| Compound | Space group | Case | Method | Remark | Mean electron mass [m_e] | expt. |
|---|---|---|---|---|---|---|
| ScSbSeTe2 | - | 2D form, under an in-plane biaxial strain of +1% | r2SCAN | - | 0.28 | - |
| PtZrGe | F-43m, No. 216 | - | PBE | - | 1.12 | - |
| cubic ZnS | - | +2% [110] uniaxial strain, lateral dimensions fixed | r2SCAN | - | 0.19 | unstrained ZnS (zincblende, F-43m): electron mass = 0.34 m_e (average mass at zone centre) |
| wurtzite CdS | P63mc, No. 186 | pressurized to 6 GPa | r2SCAN | - | 0.16 | CdS (hexagonal, P63mc) at ambient pressure: electron mass = 0.21 m_e |
| Mg3CaS4 | Pm-3m, No. 221 | - | PBEsol | - | 0.34 | - |
| GaSeBr | Pmn21, No. 31 | - | r2SCAN | - | 0.31 | - |
| beta-PbF2 | - | - | optB88-vdW | - | 0.68 | - |
| InAl2P3 | P3m1 | - | LAK | - | 0.37 | - |
| HfSiC2 | P3m1, No. 156 | -2.4% [1-100] uniaxial strain, lateral dimensions fixed | PBEsol | doubtful | 0.34 | - |
| KO3Br | R3m | +3.6% biaxial strain in the (0001) plane | WC | - | 0.72 | - |
| Cs2TeBrCl5 | I4mm | - | PBEsol | - | 0.57 | - |
| AuFeSe2 | I-42d, No. 122 | - | r2SCAN | - | 1.31 | - |